{"compound": "Tl2ReF7", "space_group": "#15", "method": "DFT (r2SCAN)", "unit cell volume [Å³]": 656.0, "number of atoms in the cell": 40, "volume per atom [Å³]": 16.40}
{"compound": "KAsSiO", "space_group": "#160", "method": "MACE-MPA-0 (machine-learned potential)", "remark": "doubtful: it relaxed to a cell whose proportions differ from the given one's by over 8%", "unit cell volume (hexagonal axes, Z = 3) [Å³]": 420.5, "volume per atom [Å³]": 35.04}
{"compound": "Ca4Cu5O10", "space_group": "#12", "method": "DFT (r2SCAN)", "volume of the conventional unit cell (Z = 2) [Å³]": 467.0, "volume per atom [Å³]": 12.29}
{"compound": "LaMg4Cu", "space_group": "#189", "method": "DFT (r2SCAN)", "unit cell volume (Z = 3) [Å³]": 416.9}